HSE run on tetragonal Rb5NaO2Te [P4/mmm, No. 123] finished: cell volume V (9 atoms) = 322.2 Å³
GGA-PBEsol run on monoclinic RuAgCu2 [P2/m, No. 10] finished: unit cell volume = 53.46 Å³, number of formula units Z = 1
r²SCAN run on rhombohedral KInO2 [R-3m, No. 166] finished: unit-cell volume (hexagonal axes, 12 atoms) = 173.8 Å³, volume per atom = 14.48 Å³
r²SCAN+rVV10 run on orthorhombic BaSr2PbTe4 [Pmm2, No. 25] finished: conventional cell volume (Z = 1) = 304.1 Å³, volume per atom = 38.01 Å³
r²SCAN run on monoclinic Nb2Cr4Zn3C3 [C2/c, No. 15] finished: unit cell volume = 572.6 Å³, number of atoms in the cell = 48
HSE run on tetragonal CsRb3Te2 [P-4m2, No. 115] finished: unit cell volume = 325.3 Å³, number of formula units Z = 1, volume per atom = 54.22 Å³
r²SCAN+SOC run on tetragonal KAgSe [P4/nmm, No. 129] finished: unit cell volume (Z = 2) = 156.4 Å³
PET-OMAD-S (machine-learned potential) run on orthorhombic K2Li2ZrSe4 [C222, No. 21] finished: unit cell volume (Z = 2) = 499.8 Å³
PET-MAD-S 1.6 (machine-learned potential) run on NbPSe [Immm] finished: volume of the conventional unit cell (Z = 4) = 208.2 Å³
GGA-PBEsol run on rock-salt SrTe [Fm-3m, No. 225] finished: unit-cell volume = 289.4 Å³, number of atoms in the cell = 8
r²SCAN run on hexagonal TiNb3Be2B6 [P6/mmm, No. 191] finished: conventional cell volume (Z = 1) = 113.3 Å³
r²SCAN run on trigonal SiGe [P-3m1, No. 164] finished: unit cell volume = 85.38 Å³, number of formula units Z = 2
HSE run on tetragonal Hg2ZnTe3 [I4/mmm, No. 139] finished: volume of the unit cell = 320.2 Å³, number of atoms in the cell = 12, volume per atom = 26.69 Å³
GGA-PBEsol run on Ta4Ag [I4/mmm] finished: conventional cell volume (10 atoms) = 175.1 Å³
r²SCAN run on SrPtCuAs2 [P4/nmm] finished: cell volume = 195.5 Å³, number of atoms in the cell = 10, volume per atom = 19.55 Å³
GGA-PBEsol run on Li2CdSiSe4 [I-42m] finished: unit cell volume (16 atoms) = 374.2 Å³, volume per atom = 23.39 Å³
GGA-PBEsol run on orthorhombic AgTiSnS4 [Imma, No. 74] finished: unit cell volume (28 atoms) = 578.6 Å³
RPBE run on InGaTe2 [P4/mmm] finished: unit cell volume = 119.3 Å³, number of atoms in the cell = 4, volume per atom = 29.83 Å³
MACE-MPA-0 (machine-learned potential) run on Hf2TiTaN4 [P2/m] finished: unit cell volume (Z = 1) = 87.51 Å³
r²SCAN run on tetragonal Y5Cu2Bi [I4/mcm, No. 140] finished: cell volume V = 827.8 Å³, number of atoms in the cell = 32
MACE-MPA-0 (machine-learned potential) run on rhombohedral Sr2Co3Ge [R-3m, No. 166] finished: volume of the conventional unit cell (hexagonal axes, 18 atoms) = 324.6 Å³
HSE06+D3(BJ) run on rhombohedral Hf2NbSe6 [R-3, No. 148] finished: unit cell volume (hexagonal axes, Z = 3) = 599.3 Å³
GGA-PBEsol run on Sr2Ca2Si3GeN4 [Pm] finished: unit cell volume = 191.8 Å³, number of formula units Z = 1
r²SCAN run on alpha-ZnP2 [P4_32_12, No. 96] finished: cell volume V = 471.4 Å³, number of atoms in the cell = 24, volume per atom = 19.64 Å³
r²SCAN run on cubic SrMoO3 finished: cell volume (Z = 1) = 62.80 Å³, volume per atom = 12.56 Å³
r²SCAN+rVV10 run on cubic KAcPb2 [Fm-3m, No. 225] finished: cell volume (Z = 4) = 558.7 Å³
PW91 run on trigonal AgCuAl [P3m1, No. 156] finished: cell volume V (Z = 1) = 45.95 Å³, volume per atom = 15.32 Å³
r²SCAN run on orthorhombic DyPd2Ge [Pnma, No. 62] finished: cell volume (16 atoms) = 289.6 Å³
GGA-PBEsol run on Sr2CaHf3O9 [P4/mmm] finished: unit cell volume = 206.0 Å³, number of atoms in the cell = 15
r²SCAN run on Ti2NbSb [P4/mmm] finished: unit-cell volume = 72.48 Å³, number of formula units Z = 1, volume per atom = 18.12 Å³
PET-OMat-S (machine-learned potential) run on trigonal MnCo4Pd [P3m1, No. 156] finished: unit cell volume = 69.94 Å³, number of formula units Z = 1
AM05 run on rock-salt SrS finished: unit cell volume (Z = 4) = 215.4 Å³